## monoclinic CrNi2Se6 (C2/m, monoclinic)
r2SCAN+rVV10 results
D(EF): 0.31 per eV per atom

## trigonal Hf2S3Se (P-3m1, trigonal), 300 K
r2SCAN+rVV10 results
median phonon mean free path for heat conduction: 94 nm
median vg of heat-carrying phonons: 2.6 km/s
median relaxation time of heat-carrying phonons: 48 ps

## hexagonal GaInS3 (P61, hexagonal), 600 K
DFT-r2SCAN results
intragrain lattice thermal conductivity along a for a grain size of 100 nm: 0.99 W/m·K
phonon thermal conductivity in the b direction inside one 100 nm grain: 0.99 W/m·K
κL along c in a single 100 nm grain: 1.3 W/m·K

## cubic N4Zr3, hydrogen in an interstitial position (H(i)), at the allowed chemical potentials that minimize its formation energy
r2SCAN with HSE06 band edges results
formation energy (EF = Eg/2): 1.47 eV